DFT results

La3Pt2Si2N3 (space group I4/mmm) was studied in r2SCAN meta-GGA, where its bulk modulus equals 151 GPa.